Computed values

FePd₃ (space group I4/mmm) by r²SCAN => mean Bader basin volume (Fe) 10.8 Å³, mean Bader basin volume (Pd) 15.6 Å³
Tl₃Cr₂HfS₆ (space group C2/m) by r²SCAN => mean Bader basin volume (Tl) 28.7 Å³, mean Bader basin volume (Cr) 9.8 Å³, mean Bader basin volume (Hf) 12.1 Å³, mean Bader basin volume (S) 24.4 Å³
Zr₃FeGa₃Ge₂ (space group P6̄2m) by r²SCAN => mean Bader basin volume (Zr) 15.1 Å³, mean Bader basin volume (Fe) 14.5 Å³, mean Bader basin volume (Ga) 16.0 Å³, mean Bader basin volume (Ge) 22.3 Å³
C6H6N4 (space group P21/c) by r²SCAN+rVV10 => mean Bader basin volume (C) 9.6 Å³, mean Bader basin volume (H) 5.5 Å³, mean Bader basin volume (N) 14.6 Å³